DFT results

1. SrPbHf2O6 (Imm2), +2% uniaxial strain along [001]: r²SCAN longest Pb–neighbour distance in the first coordination sphere 2.797 angstrom, average lateral strain -0.547 %